gugiaite (Ca2BeSi2O7), (100) slab, top layer CaO, then SiO, from the bulk band edges | HSE06 | surface ionization energy 5.6 eV
Ba2GeSe2S2(010) surface (P21/m), top layer Se, then Ba2GeS2, from the bulk band edges | r²SCAN+rVV10 | surface ionization energy 5.5 eV
Sr2SnO4(110) surface (P42/ncm), top layer Sr2SnO4, then O, from the bulk band edges | HSE06 | surface ionization energy 5.6 eV
CaAgSb(010) surface (Pnma), film thickness 4.6 Å | HSE12 | surface ionization energy 4.2 eV